At the DFT (r2SCAN) level, Sr3Cu2Fe2O5S2 in I4/mmm shows a field gradient Vzz (Cu) of 0.169 ×10²¹ V/m², a field gradient's asymmetry (Cu) of 0.01, a quadrupole coupling size (Cu) of 0.898 MHz, a highest NQR line (Cu) of 0.449 MHz, a field gradient Vzz (Fe) of 5.83 ×10²¹ V/m² and a field gradient's asymmetry (Fe) of 0.00.

At the r2SCAN+rVV10 level, Tl2Sn3I8 in C2/m shows a field gradient Vzz (Tl) of -5.95 ×10²¹ V/m² and a field gradient's asymmetry (Tl) of 0.31.

At the DFT (r2SCAN) level, IrBiSb in P2_1/c shows a field gradient Vzz (Bi) of -23.9 ×10²¹ V/m², a field gradient's asymmetry (Bi) of 0.74, a quadrupole coupling size (Bi) of 244 MHz, a highest NQR line (Bi) of 38.8 MHz, a field gradient Vzz (Sb) of -19.1 ×10²¹ V/m² and a field gradient's asymmetry (Sb) of 0.49.

According to DFT (r2SCAN), HfPtGa2 in Cmcm has a field gradient Vzz (Ga) of 2.62 ×10²¹ V/m² and a field gradient's asymmetry (Ga) of 0.38.

According to r2SCAN+rVV10, BaAg2SnTe4 in I222 has a field gradient Vzz (Sn) of 1.35 ×10²¹ V/m², a field gradient Vzz (Te) of 42.7 ×10²¹ V/m² and a field gradient's asymmetry (Te) of 0.70.

At the r2SCAN+U level, Cr3TeO8 in P63mc shows a field gradient Vzz (Cr) of -4.80 ×10²¹ V/m², a field gradient's asymmetry (Cr) of 0.72, a quadrupole coupling size (Cr) of 17.4 MHz, a highest NQR line (Cr) of 9.41 MHz, a field gradient Vzz (Te) of -4.59 ×10²¹ V/m² and a field gradient's asymmetry (Te) of 0.00.

At the DFT (r2SCAN) level, TaRhPtCu in I-4m2 shows a field gradient Vzz (Ta) of -6.80 ×10²¹ V/m², a field gradient's asymmetry (Ta) of 0.00, a quadrupole coupling size (Ta) of 521 MHz, a highest NQR line (Ta) of 112 MHz and a field gradient's asymmetry (Rh) of 0.00.

According to r2SCAN+rVV10, C19H11Cl2MnN3 in P-1 has a field gradient Vzz (Mn) of -3.32 ×10²¹ V/m², a field gradient's asymmetry (Mn) of 0.39, a quadrupole coupling size (Mn) of 26.5 MHz and a highest NQR line (Mn) of 7.73 MHz.

According to DFT (r2SCAN), SrRhPdGe2 in I-4m2 has a field gradient Vzz (Pd) of 3.19 ×10²¹ V/m², a field gradient's asymmetry (Pd) of 0.00, a quadrupole coupling size (Pd) of 50.8 MHz, a highest NQR line (Pd) of 15.2 MHz, a field gradient Vzz (Ge) of 5.98 ×10²¹ V/m² and a field gradient's asymmetry (Ge) of 0.79.

At the DFT (r2SCAN) level, K2NaIrF6 in I4/m shows a field gradient Vzz (K) of -0.93 ×10²¹ V/m², a field gradient's asymmetry (K) of 0.00, a quadrupole coupling size (K) of 1.35 MHz, a highest NQR line (K) of 0.676 MHz, a field gradient Vzz (Na) of 0.153 ×10²¹ V/m² and a field gradient's asymmetry (Na) of 0.00.

At the DFT (r2SCAN) level, NiRu2Pt2 in I4/mmm shows a field gradient Vzz (Ni) of 4.35 ×10²¹ V/m², a field gradient's asymmetry (Ni) of 0.00, a quadrupole coupling size (Ni) of 17.0 MHz and a highest NQR line (Ni) of 8.51 MHz.

At the DFT (r2SCAN) level, La3Cu2Au in P-3m1 shows a field gradient Vzz (Cu) of 0.08 ×10²¹ V/m², a field gradient's asymmetry (Cu) of 0.00, a quadrupole coupling size (Cu) of 0.411 MHz and a highest NQR line (Cu) of 0.205 MHz.

At the r2SCAN+rVV10 level, Ba6As3O in Cmc2_1 shows a field gradient Vzz (O) of -0.85 ×10²¹ V/m², a field gradient's asymmetry (O) of 0.01, a quadrupole coupling size (O) of 0.524 MHz and a highest NQR line (O) of 0.157 MHz.

According to r2SCAN+U, ZnFeGe2O6 in C2/c has a field gradient Vzz (Zn) of -7.65 ×10²¹ V/m², a field gradient's asymmetry (Zn) of 0.16, a quadrupole coupling size (Zn) of 22.6 MHz, a highest NQR line (Zn) of 6.73 MHz, a field gradient Vzz (Fe) of 19.1 ×10²¹ V/m² and a field gradient's asymmetry (Fe) of 0.20.

At the r2SCAN+U level, andremeyerite BaFe2Si2O7 shows a field gradient Vzz (Ba) of -9.92 ×10²¹ V/m², a field gradient's asymmetry (Ba) of 0.53, a quadrupole coupling size (Ba) of 56.6 MHz and a highest NQR line (Ba) of 29.6 MHz.

According to DFT (r2SCAN), LaPd4S2 in P42/mnm has a field gradient Vzz (La) of 6.97 ×10²¹ V/m², a field gradient's asymmetry (La) of 0.72, a quadrupole coupling size (La) of 34.7 MHz, a highest NQR line (La) of 7.03 MHz, a field gradient Vzz (S) of -9.09 ×10²¹ V/m² and a field gradient's asymmetry (S) of 0.15.

At the r2SCAN+rVV10 level, K2U2HfS6 in C2/m shows a field gradient Vzz (K) of -1.69 ×10²¹ V/m², a field gradient's asymmetry (K) of 0.14, a quadrupole coupling size (K) of 2.47 MHz, a highest NQR line (K) of 1.24 MHz, a field gradient Vzz (Hf) of -2.76 ×10²¹ V/m² and a field gradient's asymmetry (Hf) of 0.71.

According to r2SCAN+rVV10, Ni(ClO4)2 in R-3 has a field gradient Vzz (Ni) of -1.03 ×10²¹ V/m², a field gradient's asymmetry (Ni) of 0.00, a quadrupole coupling size (Ni) of 4.02 MHz, a highest NQR line (Ni) of 2.01 MHz, a field gradient Vzz (Cl) of -3.40 ×10²¹ V/m² and a field gradient's asymmetry (Cl) of 0.00.

According to DFT (r2SCAN), Ti6GaSb in Pm-3 has a field gradient Vzz (Ti) of 3.42 ×10²¹ V/m², a field gradient's asymmetry (Ti) of 0.74, a quadrupole coupling size (Ti) of 20.5 MHz, a highest NQR line (Ti) of 4.13 MHz, a field gradient Vzz (Ga) of 0.21 ×10²¹ V/m² and a field gradient's asymmetry (Ga) of 0.13.

At the DFT (r2SCAN) level, ScRhZn4 in F-43m shows a field gradient Vzz (Sc) of 0.00 ×10²¹ V/m², a field gradient Vzz (Rh) of 0.00 ×10²¹ V/m², a field gradient Vzz (Zn) of -1.47 ×10²¹ V/m², a field gradient's asymmetry (Zn) of 0.00, a quadrupole coupling size (Zn) of 4.33 MHz and a highest NQR line (Zn) of 1.30 MHz.

At the DFT (r2SCAN) level, Ni2RuInC in P4/mmm shows a field gradient Vzz (C) of -1.16 ×10²¹ V/m² and a field gradient's asymmetry (C) of 0.00.

At the DFT (r2SCAN) level, CaY2Rh9 in R-3m shows a field gradient Vzz (Ca) of 2.55 ×10²¹ V/m², a field gradient's asymmetry (Ca) of 0.00, a quadrupole coupling size (Ca) of 2.52 MHz, a highest NQR line (Ca) of 0.540 MHz, a field gradient Vzz (Y) of 2.87 ×10²¹ V/m² and a field gradient's asymmetry (Y) of 0.00.

According to DFT (r2SCAN), Mg2NiRuSb2 in Ibam has a field gradient Vzz (Mg) of -0.75 ×10²¹ V/m², a field gradient's asymmetry (Mg) of 0.01, a quadrupole coupling size (Mg) of 3.60 MHz, a highest NQR line (Mg) of 1.08 MHz, a field gradient Vzz (Ni) of -1.38 ×10²¹ V/m² and a field gradient's asymmetry (Ni) of 0.88.

According to DFT (r2SCAN), Pd8CuBi2 in C2/m has a field gradient Vzz (Cu) of -3.26 ×10²¹ V/m², a field gradient's asymmetry (Cu) of 0.03, a quadrupole coupling size (Cu) of 17.3 MHz, a highest NQR line (Cu) of 8.67 MHz, a field gradient Vzz (Bi) of -9.50 ×10²¹ V/m² and a field gradient's asymmetry (Bi) of 0.94.